Simulation summary

1. W2SnSe5Te [Cm]: optPBE-vdW cell volume 453.9 Å³, number of formula units Z 2
2. BaAlGeH [P3m1]: r2SCAN conventional cell volume (Z = 1) 85.95 Å³, volume per atom 21.49 Å³
3. MgO: LDA cell volume 73.80 Å³, number of atoms in the cell 8
4. ordered Hf0.5Zr0.5O2 [I41/a, No. 88]: PET-MAD-S 1.6 (machine-learned potential) conventional cell volume (24 atoms) 269.0 Å³
5. orthorhombic U2Fe4GeSi3 [Amm2, No. 38]: r2SCAN cell volume 319.4 Å³, number of atoms in the cell 20, volume per atom 15.97 Å³
6. cubic Hf2FeCo [Fm-3m, No. 225]: r2SCAN volume of the unit cell (Z = 4) 250.9 Å³, volume per atom 15.68 Å³
7. tetragonal PbSi9 [I-4m2, No. 119]: PW91 unit-cell volume (Z = 2) 449.5 Å³, volume per atom 22.47 Å³
8. full-Heusler TiFe2Ge: PBEsol volume of the conventional unit cell (Z = 4) 186.4 Å³, volume per atom 11.65 Å³
9. orthorhombic AgF3 [P212121, No. 19]: r²SCAN+rVV10 unit cell volume 216.2 Å³, number of atoms in the cell 16
10. tetragonal Al2Cd [I4/mmm, No. 139]: rev-vdW-DF2 volume of the conventional unit cell (6 atoms) 114.5 Å³, volume per atom 19.08 Å³
11. monoclinic Ca4Se3Cl2 [C2/m, No. 12]: r²SCAN+rVV10 cell volume (18 atoms) 497.2 Å³
12. monoclinic InGa2AlAs4 [Pm, No. 6]: PBE volume of the unit cell 200.7 Å³, number of formula units Z 1
13. orthorhombic Hg2ZnO3 [Cmc21, No. 36]: r2SCAN cell volume V 368.9 Å³, number of formula units Z 4
14. monoclinic ordered TiSi0.75Ge0.25 [P2/m, No. 10]: r2SCAN unit-cell volume 119.0 Å³, number of atoms in the cell 8
15. TaIrGe [P4/nmm]: PET-MAD-S 1.6 (machine-learned potential) unit cell volume 113.8 Å³, number of formula units Z 2
16. trigonal Li2SnF6 [P-31m, No. 162]: r²SCAN+rVV10 cell volume V 94.05 Å³, number of formula units Z 1
17. trigonal Nb2CN [P-3m1, No. 164]: PBEsol cell volume V (4 atoms) 42.68 Å³, volume per atom 10.67 Å³
18. tetragonal Sr2Au2SSeF2 [P4mm, No. 99]: r2SCAN volume of the unit cell 154.6 Å³, number of atoms in the cell 8, volume per atom 19.32 Å³
19. rhombohedral NiH3 [R-3c, No. 167]: vdW-DF2 cell volume V (hexagonal axes, Z = 6) 192.1 Å³, volume per atom 8.002 Å³
20. tetragonal BiCuOSe [P4/nmm, No. 129]: HSEsol cell volume V 133.7 Å³, number of atoms in the cell 8
21. monoclinic Ni4Au2CuAgPb8 [C2/m, No. 12]: r2SCAN conventional cell volume (32 atoms) 679.5 Å³, volume per atom 21.23 Å³
22. CrAsS4 [C2/m]: r²SCAN+rVV10 cell volume (Z = 4) 503.9 Å³
23. Ti2NiIr2AuAl2 [P-4m2]: r2SCAN unit cell volume 114.9 Å³, number of formula units Z 1
24. chalcanthite (CuSO4·5H2O): r²SCAN+D3 volume of the unit cell (42 atoms) 349.0 Å³
25. tetragonal Ni14GaAs [P4/mmm, No. 123]: r2SCAN unit-cell volume 173.6 Å³, number of atoms in the cell 16
26. tetragonal Fe2Rh4InGa [P4/mmm, No. 123]: PBEsol cell volume V 111.3 Å³, number of formula units Z 1, volume per atom 13.91 Å³
27. triclinic La2W2O9 [P-1, No. 2]: r2SCAN unit cell volume 350.7 Å³, number of atoms in the cell 26
28. BaCa2Sn [Cmcm]: PET-OMAD-S (machine-learned potential) cell volume (16 atoms) 610.4 Å³, volume per atom 38.15 Å³
29. hexagonal UCoGa [P-62m, No. 189]: MACE-MPA-0 (machine-learned potential) volume of the conventional unit cell 150.2 Å³, number of formula units Z 3
30. monoclinic ZnB4Sb3 [P2, No. 3]: r²SCAN+rVV10 unit cell volume 1254 Å³, number of atoms in the cell 72
31. orthorhombic FeCo4Ga3 [Pmmm, No. 47]: r2SCAN (remark: doubtful) volume of the conventional unit cell (Z = 1) 93.38 Å³
32. orthorhombic Au3AsO6 [Cmmm, No. 65]: PBEsol conventional cell volume (Z = 2) 255.4 Å³